First-principles data

Compound & Space group & Functional & Result \\
\hline
Ta$_2$Ti$_2$CN & P3m1, #156 & PET-OMAD-S (machine-learned potential) & unit cell volume 77.56 Å³; number of atoms in the cell 6 \\
BaSrAs$_2$O$_6$ & Cm, #8 & r²SCAN & unit cell volume (20 atoms) 300.1 Å³ \\
Zr$_3$Pt$_2$Ga & Fd$\bar{3}$m, #227 & r²SCAN & unit cell volume (96 atoms) 1809 Å³; volume per atom 18.84 Å³ \\
Nb2S5 & Pbam & PBE & unit cell volume (14 atoms) 396.1 Å³ \\